Simulation summary

r²SCAN gives monoclinic NbOCl3·H2O (space group P21/m) (window: 600 1400) a strongest Raman line between 600 and 1400 cm⁻¹ of 698 cm⁻¹, a scattering efficiency of the strongest Raman line between 600 and 1400 cm⁻¹ of 1862.2 10⁻⁹ per cm and steradian, a scattering efficiency of all the Raman lines between 600 and 1400 cm⁻¹, longitudinal ones aside of 1864.7 10⁻⁹ per cm and steradian, a share of the strongest Raman line between 600 and 1400 cm⁻¹ in the spectrum's area of 57 % and a highest vibration at Γ, without the longitudinal shift of 3634 cm⁻¹.